DFT results

| formula | space group | theory | result |
|---|---|---|---|
| KHoC2O6 | C2/c | r2SCAN | Vzz at the K nucleus 0.92 ×10²¹ V/m²; asymmetry parameter η of the K EFG tensor 0.25; K quadrupolar coupling magnitude 1.34 MHz; highest nuclear quadrupole resonance frequency of potassium 0.679 MHz; Vzz at the C nucleus 2.89 ×10²¹ V/m²; asymmetry parameter η of the C EFG tensor 0.25 |
| Ga2Ag5Mg4 | C2/m | r2SCAN | Vzz at the Ga nucleus 4.04 ×10²¹ V/m²; asymmetry parameter η of the Ga EFG tensor 0.00; Ga quadrupolar coupling magnitude 16.7 MHz; highest nuclear quadrupole resonance frequency of gallium 8.34 MHz |
| HfSc3Rb3Se8 | R-3m | r2SCAN+rVV10 | Vzz at the Rb nucleus -6.84 ×10²¹ V/m²; asymmetry parameter η of the Rb EFG tensor 0.54; Rb quadrupolar coupling magnitude 22.1 MHz; highest nuclear quadrupole resonance frequency of rubidium 11.6 MHz; Vzz at the Sc nucleus -0.40 ×10²¹ V/m²; asymmetry parameter η of the Sc EFG tensor 0.32 |
| Rb6Mn2CrCl12 | I4/mmm | r2SCAN+U+rVV10 | Vzz at the Mn nucleus -1.13 ×10²¹ V/m²; asymmetry parameter η of the Mn EFG tensor 0.00; Mn quadrupolar coupling magnitude 9.02 MHz; highest nuclear quadrupole resonance frequency of manganese 2.71 MHz; Vzz at the Cr nucleus 5.05 ×10²¹ V/m²; asymmetry parameter η of the Cr EFG tensor 0.00 |
| Pd2AcLiGe2 | P-3m1 | r2SCAN | Vzz at the Pd nucleus 1.87 ×10²¹ V/m²; asymmetry parameter η of the Pd EFG tensor 0.00; Pd quadrupolar coupling magnitude 29.9 MHz; highest nuclear quadrupole resonance frequency of palladium 8.96 MHz; Vzz at the Ge nucleus -4.05 ×10²¹ V/m²; asymmetry parameter η of the Ge EFG tensor 0.00 |
| BaHfB2O6 | R-3c | r2SCAN | Vzz at the Ba nucleus 1.21 ×10²¹ V/m²; asymmetry parameter η of the Ba EFG tensor 0.00; Ba quadrupolar coupling magnitude 6.91 MHz; highest nuclear quadrupole resonance frequency of barium 3.45 MHz; Vzz at the Hf nucleus -1.27 ×10²¹ V/m²; asymmetry parameter η of the Hf EFG tensor 0.00 |
| Au4Pd2Ca3 | C2/m | r2SCAN | Vzz at the Pd nucleus 6.38 ×10²¹ V/m²; asymmetry parameter η of the Pd EFG tensor 0.68; Pd quadrupolar coupling magnitude 102 MHz; highest nuclear quadrupole resonance frequency of palladium 28.4 MHz |
| NiAgS4 | P2/c | r2SCAN | Vzz at the Ag nucleus -6.99 ×10²¹ V/m²; asymmetry parameter η of the Ag EFG tensor 0.54; Vzz at the Ni nucleus -7.11 ×10²¹ V/m²; asymmetry parameter η of the Ni EFG tensor 0.31; Ni quadrupolar coupling magnitude 27.8 MHz; highest nuclear quadrupole resonance frequency of nickel 14.1 MHz |
| CdCaRb2Br6 | P21/c | r2SCAN+rVV10 | Vzz at the Rb nucleus 1.25 ×10²¹ V/m²; asymmetry parameter η of the Rb EFG tensor 0.94; Rb quadrupolar coupling magnitude 4.03 MHz; highest nuclear quadrupole resonance frequency of rubidium 2.30 MHz; Vzz at the Ca nucleus 0.26 ×10²¹ V/m²; asymmetry parameter η of the Ca EFG tensor 0.72 |
| AlZr5 | Cmmm | r2SCAN | Vzz at the Al nucleus 0.72 ×10²¹ V/m²; asymmetry parameter η of the Al EFG tensor 0.20; Al quadrupolar coupling magnitude 2.54 MHz; highest nuclear quadrupole resonance frequency of aluminum 0.755 MHz |
| Ca2Ge | Pnma | r2SCAN | Vzz at the Ge nucleus 1.12 ×10²¹ V/m²; asymmetry parameter η of the Ge EFG tensor 0.54; Ge quadrupolar coupling magnitude 5.30 MHz; highest nuclear quadrupole resonance frequency of germanium 0.862 MHz |
| MnRa2Ge2O7 | P-421m | r2SCAN+U | Vzz at the Ra nucleus -19.6 ×10²¹ V/m²; asymmetry parameter η of the Ra EFG tensor 0.62; Vzz at the Mn nucleus 5.41 ×10²¹ V/m²; asymmetry parameter η of the Mn EFG tensor 0.00; Mn quadrupolar coupling magnitude 43.2 MHz; highest nuclear quadrupole resonance frequency of manganese 12.9 MHz |